1. Ti₄SrN₆ (space group Cmcm): r²SCAN shifted to the HSE06 gap calculated onset above band gap 0.25 eV, onset of direct absorption at 10 per μm 1.59 eV, direct absorption at 589 nm 11 per μm, efficiency of an ideal solar cell 0.5 μm thick by direct absorption 25.7 %
2. NpInCsBr₆ (space group P312): r²SCAN+rVV10 shifted to the HSE06 gap calculated onset above band gap 0.01 eV, onset of direct absorption at 10 per μm 1.93 eV, efficiency of an ideal solar cell 0.5 μm thick by direct absorption 14.5 %
3. BiNa₂Cs (space group Pmmn): r²SCAN+rVV10 shifted to the HSE06 gap calculated onset above band gap 0.26 eV, onset of direct absorption at 10 per μm 1.81 eV, direct absorption at 589 nm 18 per μm, efficiency of an ideal solar cell 0.5 μm thick by direct absorption 12.2 %
4. NiTe₄O₁₂ (space group P1): r²SCAN+U shifted to the HSE06 gap calculated onset above band gap 0.63 eV, onset of direct absorption at 10 per μm 2.37 eV, efficiency of an ideal solar cell 0.5 μm thick by direct absorption 14.7 %
5. TiLiKS₃ (space group C2/c): r²SCAN shifted to the HSE06 gap calculated onset above band gap 0.02 eV, onset of direct absorption at 10 per μm 2.60 eV, direct absorption at 589 nm 2.2 per μm, efficiency of an ideal solar cell 0.5 μm thick by direct absorption 21.2 %
6. CsGeVCl6 (space group P312): r²SCAN+U+rVV10 shifted to the HSE06 gap calculated onset above band gap 0.00 eV, onset of direct absorption at 10 per μm 2.01 eV, direct absorption at 589 nm 21 per μm, efficiency of an ideal solar cell 0.5 μm thick by direct absorption 17.8 %
7. TiFeF₆ (space group C2): r²SCAN+U shifted to the HSE06 gap calculated onset above band gap 0.01 eV, onset of direct absorption at 10 per μm 2.35 eV, direct absorption at 589 nm 0.00 per μm, efficiency of an ideal solar cell 0.5 μm thick by direct absorption 6.5 %
8. Ir₂SnS₅ (space group P2/m): r²SCAN+rVV10 shifted to the HSE06 gap calculated onset above band gap 0.17 eV, onset of direct absorption at 10 per μm 2.56 eV, direct absorption at 589 nm 2.6 per μm, efficiency of an ideal solar cell 0.5 μm thick by direct absorption 21.7 %
9. Ba2ZrWO6 (space group I4/mmm): r²SCAN+U shifted to the HSE06 gap calculated onset above band gap 2.16 eV, onset of direct absorption at 10 per μm 2.57 eV, direct absorption at 589 nm 0.065 per μm, efficiency of an ideal solar cell 0.5 μm thick by direct absorption 0.5 %
10. Pb₃SI₃Br (space group P2₁/m): r²SCAN shifted to the HSE06 gap + spin-orbit coupling calculated onset above band gap 0.21 eV, onset of direct absorption at 10 per μm 2.82 eV, direct absorption at 589 nm 0.00 per μm, efficiency of an ideal solar cell 0.5 μm thick by direct absorption 14.3 %
11. Eu₂Ba₃Si₂N₆ (space group C2/c): r²SCAN shifted to the HSE06 gap calculated onset above band gap 0.07 eV, onset of direct absorption at 10 per μm 1.43 eV, direct absorption at 589 nm 15 per μm, efficiency of an ideal solar cell 0.5 μm thick by direct absorption 31.0 %
12. Mn₉Zn₂O₁₃ (space group P-1): r²SCAN+U shifted to the HSE06 gap calculated onset above band gap 0.17 eV, onset of direct absorption at 10 per μm 1.22 eV, direct absorption at 589 nm 7.3 per μm, efficiency of an ideal solar cell 0.5 μm thick by direct absorption 22.6 %
13. CuCa₂LiN₂ (space group P4₂/mnm): r²SCAN shifted to the HSE06 gap calculated onset above band gap 0.04 eV, onset of direct absorption at 10 per μm 2.57 eV, direct absorption at 589 nm 0.00 per μm, efficiency of an ideal solar cell 0.5 μm thick by direct absorption 19.1 %
14. BiAgBa₂O₆ (space group C2/m): r²SCAN shifted to the HSE06 gap calculated onset above band gap 0.45 eV, onset of direct absorption at 10 per μm 2.50 eV, direct absorption at 589 nm 3.1 per μm, efficiency of an ideal solar cell 0.5 μm thick by direct absorption 16.3 %
15. TiO (space group P1): r²SCAN+U shifted to the HSE06 gap calculated onset above band gap 0.44 eV, onset of direct absorption at 10 per μm 1.33 eV, direct absorption at 589 nm 51 per μm, efficiency of an ideal solar cell 0.5 μm thick by direct absorption 14.8 %
16. PuTlNa₂O₆ (space group P2₁/c): r²SCAN shifted to the HSE06 gap calculated onset above band gap 0.33 eV, onset of direct absorption at 10 per μm 3.30 eV, direct absorption at 589 nm 0.00 per μm, efficiency of an ideal solar cell 0.5 μm thick by direct absorption 4.8 %
17. Bi₂AgK₅ (space group R-3m): r²SCAN+rVV10 shifted to the HSE06 gap calculated onset above band gap 0.46 eV, onset of direct absorption at 10 per μm 1.94 eV, efficiency of an ideal solar cell 0.5 μm thick by direct absorption 18.0 %
18. GaScAg₂Se₄ (space group I-4): r²SCAN+rVV10 shifted to the HSE06 gap calculated onset above band gap 0.12 eV, onset of direct absorption at 10 per μm 2.89 eV, direct absorption at 589 nm 0.00 per μm, efficiency of an ideal solar cell 0.5 μm thick by direct absorption 10.3 %
19. Cd₂SrRb₂S₄ (space group C2/m): r²SCAN+rVV10 shifted to the HSE06 gap calculated onset above band gap 0.15 eV, onset of direct absorption at 10 per μm 4.06 eV, direct absorption at 589 nm 0.00 per μm, efficiency of an ideal solar cell 0.5 μm thick by direct absorption 6.0 %
20. KBrCl (space group C2/m): r²SCAN+rVV10 shifted to the HSE06 gap calculated onset above band gap 0.14 eV, onset of direct absorption at 10 per μm 3.80 eV, direct absorption at 589 nm 0.00 per μm
21. HfCuTlSe₃ (space group Cmcm): r²SCAN shifted to the HSE06 gap calculated onset above band gap 0.10 eV, onset of direct absorption at 10 per μm 2.50 eV, direct absorption at 589 nm 5.2 per μm, efficiency of an ideal solar cell 0.5 μm thick by direct absorption 29.6 %
22. TiAl₂La₃O₉ (space group C2/m): r²SCAN+U shifted to the HSE06 gap calculated onset above band gap 0.53 eV, direct absorption at 589 nm 3.1 per μm, efficiency of an ideal solar cell 0.5 μm thick by direct absorption 19.1 %
23. V₄OF₁₁ (space group P1): r²SCAN+U shifted to the HSE06 gap calculated onset above band gap 0.42 eV, onset of direct absorption at 10 per μm 3.21 eV, direct absorption at 589 nm 0.00 per μm, efficiency of an ideal solar cell 0.5 μm thick by direct absorption 7.0 %
24. LiCuSe (space group Pnma): r²SCAN shifted to the HSE06 gap calculated onset above band gap 0.11 eV, onset of direct absorption at 10 per μm 2.89 eV, direct absorption at 589 nm 2.8 per μm, efficiency of an ideal solar cell 0.5 μm thick by direct absorption 24.7 %